DFT results

Ce₃Ir₂Cu₂Si₄ (space group Immm) / r2SCAN / magnetic moment 0.00 μB per atom
TiCl3 (space group P-1) / r2SCAN+U+rVV10 / 44 component of the elastic stiffness tensor in Voigt notation 6.4 GPa / 55 component of the elastic stiffness tensor in Voigt notation 5.6 GPa / 66 component of the elastic stiffness tensor in Voigt notation 18.4 GPa / 14 component of the elastic stiffness tensor in Voigt notation 0.0 GPa / 15 component of the elastic stiffness tensor in Voigt notation 1.4 GPa / 16 component of the elastic stiffness tensor in Voigt notation 0.0 GPa
La2Pd6Ge (space group C2/m) / r2SCAN / 11 component of the elastic stiffness tensor in Voigt notation 173 GPa / 12 component of the elastic stiffness tensor in Voigt notation 94.8 GPa / 13 component of the elastic stiffness tensor in Voigt notation 96.6 GPa / 22 component of the elastic stiffness tensor in Voigt notation 192 GPa / 23 component of the elastic stiffness tensor in Voigt notation 93.7 GPa / 33 component of the elastic stiffness tensor in Voigt notation 166 GPa
KPuSnF₆ (space group P3) / r2SCAN+U / K-site V_zz 3.48 ×10²¹ V/m² / electric field gradient asymmetry η at the potassium nucleus 0.00 / K quadrupolar coupling magnitude 5.07 MHz / position of the highest-frequency peak in the potassium NQR spectrum 2.54 MHz / Sn-site V_zz -7.90 ×10²¹ V/m² / electric field gradient asymmetry η at the tin nucleus 0.00